{"compound": "Li2AmSiO4", "space_group": "I-42m", "method": "DFT-r2SCAN", "average electron effective mass [m0]": 0.51}
{"compound": "CaZrIrAl", "space_group": "F-43m", "method": "DFT-HSE06", "volume per atom [Å³ per atom]": 18}
{"compound": "BaRh3B2", "space_group": "P6/mmm", "method": "DFT-r2SCAN", "shear elastic modulus [GPa]": 97.2, "Young's modulus of elasticity [GPa]": 248, "Poisson ratio": 0.28, "volumetric mass density [g/cm^3]": 9.19, "bulk modulus B [GPa]": 186, "universal elastic anisotropy index": 0.23}
{"compound": "a-TiO2–La2O3 (74.2 mol% TiO2, 25.8 mol% La2O3)", "method": "r2SCAN+rVV10", "remark": "a learned potential made the glass", "Cahill-Pohl minimum thermal conductivity at 300 K [W/m-K]": 0.94, "Cahill-Pohl minimum thermal conductivity at high temperature [W/m-K]": 1.1, "longitudinal sound velocity v_l [km/s]": 5.39, "transverse sound velocity v_t [km/s]": 2.69}